r²SCAN gives Ga8Fe4Zr (No. 139) an ω_p of 2.45 eV, an RMS Fermi velocity of 2.78 ×10⁵ m/s, an electrical resistivity times electron MFP of 25.1 ×10⁻¹⁶ Ω m², a ħω_p,min of 2.21 eV, an ω_p,max of 2.56 eV and a ρλ product along the best axis of 23.7 ×10⁻¹⁶ Ω m².

r2SCAN+rVV10 predicts that GaRbGe (No. 129) has a mean specific surface energy of the Wulff polyhedron of 0.28 J m-2, a percentage area of the main crystallographic form in the equilibrium habit of 60 %, a particle flatness (Wulff model) of 2.96, an equilibrium crystal shape (ECS) elongation of 1, a sphericity (Wulff construction) of 0.74 and a formation energy ΔE_f for a 5 nm crystallite of -0.127 eV/atom.

r2SCAN+rVV10 predicts that UGa2PbCl8 (No. 10) has a formation energy relative to the convex hull of 140 meV per atom, a crystal binding energy relative to isolated atoms of 3.62 eV/atom, a theoretical density of 3.93 g cm⁻³ and an E_form (SOC) of -1.456 eV/atom.

r²SCAN gives NbRuSr2O6 (No. 87) a volume-normalised absorption cross-section of a small spherical particle in water over 400–700 nm of 11 μm²/μm³ and a volume-normalised absorption cross-section of a small spherical particle in water over 700–1350 nm of 0.84 μm²/μm³.

r²SCAN predicts that GaRh2CaGe (No. 129) has a spectral reflectance R(λ) at 450 nm of 52 %, a spectral reflectance R(λ) at 550 nm of 57 %, a spectral reflectance R(λ) at 633 nm of 61 % and a spectral reflectance R(λ) at 650 nm of 62 %.

PET-MAD, harmonic, on a structure that the potential relaxed and DFT didn't gives PdGa2Se4 (Pnnm) a lowest zone-center optical phonon frequency (MLIP, imaginary shown as negative) of 28 cm-1, a MLIP highest zone-center phonon frequency without the non-analytical correction of 289 cm-1, a lowest phonon frequency at cell-doubling wavevectors from a machine-learning potential (negative if imaginary) of 15 cm-1, an imaginary soft-mode frequency from an ML potential (most negative value, 0 if none) of 0 cm-1, a highest phonon frequency from a machine-learned interatomic potential of 289 cm-1 and a MLIP-predicted mean phonon wavenumber of 153 cm-1.

r2SCAN+rVV10 with HSE06 band edges predicts that V_S in In2SeS2 (No. 164) (in the growth that favours it most) (remark: further charges may be stable; By its imaginary polar vibration the perfect crystal would distort at 0 K, and these numbers are for the undistorted form) has a defect formation energy ΔH_D,q (q = +2, E_F = E_V) of -2.02 eV, a defect formation energy ΔH_D,q (q = +1, E_F = E_V) of -0.97 eV and a defect formation energy ΔH_D,q (q = 0, E_F = E_V) of 0.08 eV.

r²SCAN gives Sr3Cu2O6 (I4/mmm) an orbital-resolved DOS at E_F for Sr 4d (eV⁻¹ per Sr atom) of 0.020, an orbital-resolved DOS at E_F for Cu 3d (eV⁻¹ per Cu atom) of 0.30 and an orbital-resolved DOS at E_F for O 2p (eV⁻¹ per O atom) of 0.18.

r²SCAN predicts that V2NbB6 (No. 191) has an ω_p of 6.03 eV, an RMS Fermi velocity of 5.41 ×10⁵ m/s, an electrical resistivity times electron MFP of 7.75 ×10⁻¹⁶ Ω m², a ħω_p,min of 5.54 eV, an ω_p,max of 6.89 eV and a ρλ product along the best axis of 6.22 ×10⁻¹⁶ Ω m².

r2SCAN+rVV10 predicts that rhombohedral InF3(10-14) covered by cubic YN(100) has a work of separation W_sep of 1.47 J m-2, a minimum distance across the interface d_min of 2.19 Å and an interface dipole of -2.58 eV.

r²SCAN gives In6Y11Ge4 (No. 139) an Y–Ge nearest-neighbor distance of 2.82 Å, a shortest In–In distance of 2.95 Å and an Y–In nearest-neighbor distance of 3.08 Å.

r²SCAN predicts that AlNi2Ba2 (No. 15) has a volume-normalised absorption cross-section of a small spherical particle in water over 400–700 nm of 23 μm²/μm³ and a volume-normalised absorption cross-section of a small spherical particle in water over 700–1350 nm of 6.3 μm²/μm³.